LaAcNb$_2$O$_8$ in I$\bar{4}$ was studied in r2SCAN, where its ΔE$_{hull}$ equals 5 meV/atom, its atomization energy per atom equals 7.01 eV atom⁻¹, its ρ$_{calc}$ equals 6.39 g/cm³ and its heat of formation with spin-orbit effects included equals -3.419 eV atom⁻¹.

Within r2SCAN, V2CrNiIr2Al2 in P-4m2 is found to have a saturation magnetization of 0.11 T and a spin polarisation at the Fermi level of 23 %.

Within SevenNet-l3i5 (machine-learned potential), Mg$_4$Bi$_3$SbO$_{14}$ in C2/m is found to have a lowest ω$_{opt}$(Γ) (< 0 if imaginary) of -144.1 cm-1.

Sc$_3$Ir$_7$P$_4$ in C2/m was studied in r2SCAN, where its volume-specific absorption cross-section σ$_{abs}$/V of a small sphere in H₂O (400–700 nm) equals 10 μm²/μm³ and its volume-specific absorption cross-section σ$_{abs}$/V of a small sphere in H₂O (700–1350 nm) equals 4.1 μm²/μm³.

Ta2Fe3AlSb in R3m was studied in r2SCAN, where its calculated minimum direct band gap equals 0.92 eV.

Within PBEsol, MgHf$_4$InN$_2$ in P$\bar{6}$m2 is found to have a lowest ω$_{opt}$(Γ) (< 0 if imaginary) of 44.86 cm-1, a phonon-limited in-plane resistivity ρ$_{ab}$ at 300 K of 39.90 μΩ·cm, a phonon resistivity ρ$_{ph}$ parallel to c at T = 300 K of 67.84 μΩ·cm, a total EPC strength λ of 0.362 and a 300 K electron mean free path of 5.676 nm.

Within r2SCAN, the (100) surface plane of YNiAl$_2$ in Cmcm (outermost layer YNiAl$_2$, subsurface YNiAl$_2$) is found to have a scalar surface stress ½ Tr f (positive if tensile) of 1.9 N/m.

Within HSE06+SOC, electrons in the conduction band of WO$_3$ in Cmcm is found to have a S (300 K, doping 1e+18 cm⁻³) of -418 μV/K, a S (300 K, doping 1e+19 cm⁻³) of -234 μV/K, a S (300 K, doping 1e+20 cm⁻³) of -129 μV/K and a S (300 K, doping 1e+21 cm⁻³) of -42 μV/K.

Within r²SCAN+rVV10, C$_9$H$_7$Mo$_2$N$_7$O$_6$ in P$\bar{1}$ is found to have a B/G of 2.00, a compressional wave velocity of 3.66 km s⁻¹, a shear-wave speed c$_s$ of 2.00 km s⁻¹, an average speed of sound of 2.23 km s⁻¹, a Debye temperature of 300 K and a minimal lattice thermal conductivity (k$_{min}$) of 0.87 W/mK.

A neutral O vacancy in Sr3Ta4O12 in Im-3 (38-atom cell, from the pure elements) was studied in SevenNet-0 (machine-learned potential) (remark: doubtful), where its formation energy E$_f$ equals 6.4 eV.

Within HSE06, Li$_2$Ca$_3$BiO$_6$ in C2/m is found to have a calculated minimum direct band gap of 2.30 eV.

Within r²SCAN+rVV10, C32H20Cl4Cu2N2O8 in C2/m is found to have a B/G of 2.45, a compressional wave velocity of 3.37 km s⁻¹, a shear-wave speed c$_s$ of 1.73 km s⁻¹, an average speed of sound of 1.94 km s⁻¹, a Debye temperature of 254 K and a minimal lattice thermal conductivity (k$_{min}$) of 0.74 W/mK.